{"formula": "BaSc₂HfInCO", "sg": "No. 129", "xc": "r²SCAN", "cell volume V (14 atoms) [Å³]": 289.0}
{"formula": "Co₃Cu₄", "sg": "No. 166", "xc": "MEAM (force field)", "unit cell volume (hexagonal axes, 21 atoms) [Å³]": 244.1, "volume per atom [Å³]": 11.63}
{"formula": "RbAsS₂", "sg": "No. 9", "xc": "DFT-LDA", "volume of the unit cell (16 atoms) [Å³]": 463.6}
{"formula": "Ni₂In", "sg": "No. 227", "xc": "optB88-vdW", "volume of the unit cell [Å³]": 341.6, "number of atoms in the cell": 24, "volume per atom [Å³]": 14.23}